Computed values

At the r2SCAN level, W<sub>5</sub>Mo<sub>4</sub> (I4/mmm) shows a cell volume V of 284.2 Å³, a number of atoms in the cell of 18 and a volume per atom of 15.79 Å³. According to r²SCAN+rVV10, YAgSe (Pnma) has a cell volume V of 282.7 Å³ and a number of atoms in the cell of 12. At the r²SCAN+U level, Sc<sub>2</sub>VO<sub>4</sub> (C2/m) shows a cell volume V (Z = 2) of 164.5 Å³ and a volume per atom of 11.75 Å³. At the LAK level, CaInLaGa (F-43m) shows a cell volume V of 470.7 Å³ and a number of atoms in the cell of 16. According to r2SCAN, RhAl<sub>3</sub> (Cmcm) has a cell volume V (Z = 4) of 236.7 Å³. According to r2SCAN, LaMgAuP2 (P3m1) has a cell volume V (5 atoms) of 108.9 Å³. According to r²SCAN+U+rVV10, Cu<sub>2</sub>Si<sub>2</sub>O<sub>5</sub> (Ccc2) has a cell volume V (36 atoms) of 529.2 Å³. According to MACE-MPA-0+D3(BJ) (machine-learned potential), C<sub>6</sub>H<sub>13</sub>ClN<sub>2</sub> (Cmc2<sub>1</sub>) has a cell volume V (88 atoms) of 819.9 Å³. According to PET-OMAD-S+D3(BJ) (machine-learned potential), Al<sub>4</sub>NPAs<sub>2</sub> (I-4) has a cell volume V of 285.6 Å³ and a number of formula units Z of 2. According to r2SCAN, InGaAsSb (Pm) has a cell volume V of 230.2 Å³ and a number of formula units Z of 2. According to PBE, Ge<sub>2</sub>SiC (P3m1) has a cell volume V (Z = 1) of 68.03 Å³ and a volume per atom of 17.01 Å³. At the vdW-DF-cx level, Sr<sub>3</sub>O<sub>2</sub>Se (I4/mmm) shows a cell volume V of 267.1 Å³ and a number of atoms in the cell of 12.